According to r²SCAN+rVV10, a Cu(111) coating on BaO(110) (remark: this method failed a lab check: a work of adhesion's change between two substrates) has an ideal work of separation of 1.05 J/m^2, a work of adhesion W_ad (at most 2γ_metal) of 1.05 J/m^2 and an angle of contact of 116 deg.